[DD-RSH-CAM] Sr₄Nb₂O₉ (strontium niobium oxide) in P6₃/m, no. 176, oxygen-site vacancy, site 12i at 0.08 0.35 0.6 (remark: further charges may be stable): transition level ε(2+/+) measured from the VBM = 4.24 eV, transition level ε(2+/+) measured down from the CBM = 2.89 eV, transition level ε(+/0) measured from the VBM = 4.94 eV, transition level ε(+/0) measured down from the CBM = 2.19 eV
[r²SCAN] Sr2MgPd2 in Fdd2: absorption cross section per particle volume (C_abs/V) for a small sphere immersed in water, 400 to 700 nm = 36 μm²/μm³, absorption cross section per particle volume (C_abs/V) for a small sphere immersed in water, 700 to 1350 nm = 5.8 μm²/μm³
[r²SCAN] Bi₂CSc₂Zr₂ in I4/mmm, no. 139: magnitude of the Bi quadrupole coupling constant = 95.3 MHz, position of the highest-frequency peak in the bismuth NQR spectrum = 15.9 MHz
[r²SCAN+U] BaSrMn2O6 in P63/mmc: vibrational contribution to the free energy at 50 K = 63 meV atom⁻¹, vibrational contribution to the free energy at 100 K = 62 meV atom⁻¹, vibrational contribution to the free energy at 200 K = 52 meV atom⁻¹, vibrational contribution to the free energy at 298 K = 34 meV atom⁻¹, vibrational contribution to the free energy at 600 K = -55 meV atom⁻¹, vibrational contribution to the free energy at 1000 K = -230 meV atom⁻¹
[r²SCAN] LaYPt₄Ge₄ (lanthanum yttrium platinum germanide) in P4mm, no. 99: calculated density = 11.4 g/cc
[HSE06 + spin-orbit coupling] CaYAlO₄ (calcium yttrium aluminum oxide) in I4mm, no. 107, electron transport: thermopower at 600 K for a doping level of 1e+18 cm⁻³ = -514 μV K⁻¹, thermopower at 600 K for a doping level of 1e+19 cm⁻³ = -318 μV K⁻¹, thermopower at 600 K for a doping level of 1e+20 cm⁻³ = -139 μV K⁻¹
[r²SCAN] CaHfNi₄Si₄ (calcium hafnium nickel silicide) in P4/mmm, no. 123: E_f = -0.70 eV/atom
[r²SCAN] Li₂VMo₃N₆ (lithium vanadium molybdenum nitride) in P6₃22, no. 182: net magnetization = 0.09 μB/atom
[rVV10] stibnite S₃Sb₂ in Pnma, no. 62, zirconium atom occupying an antimony lattice site (3-fold site), 1 in 16: substitutional energy = -2.82 eV
[r²SCAN, from the optical spectrum] intermetallic Ta₂Mn in I4/mmm, no. 139: Drude plasma energy ħω_p = 5.21 eV
[r²SCAN] intermetallic La₂NiIr in P2₁/m, no. 11: 11 component of the elastic stiffness tensor in Voigt notation = 84.5 GPa, 12 component of the elastic stiffness tensor in Voigt notation = 64.8 GPa, 13 component of the elastic stiffness tensor in Voigt notation = 49.6 GPa, 22 component of the elastic stiffness tensor in Voigt notation = 105 GPa, 23 component of the elastic stiffness tensor in Voigt notation = 67.9 GPa, 33 component of the elastic stiffness tensor in Voigt notation = 106 GPa
[r²SCAN+rVV10] InAlO₃ (indium aluminum oxide) in P6₃/mmc, no. 194: calculated density = 5.84 g/cc, cohesive energy (E_coh) = 5.60 eV/atom
[r²SCAN] IrO₉P₃ in P1̄, no. 2, at 600 K: median mean free path (MFP) of heat-conducting phonons = 17 nm, median speed of heat-carrying phonons = 2.8 km s⁻¹, κ-weighted median phonon relaxation time = 5.4 ps
[GGA-PBEsol] ErPdSb in F-43m (remark: without LO-TO splitting): highest Γ-point phonon frequency = 143 cm^-1
[GGA-PBEsol] intermetallic Sc₅ZrRh₆(010) surface in Cmmm, no. 65, 6.7 Å film: D(E) averaged from about 0.2 eV below to about 0.2 eV above EF = 0.700 states/eV per atom
[SCAN+rVV10] Br₅N₂P in P1, no. 1: volume per atom = 30.3 Å³/atom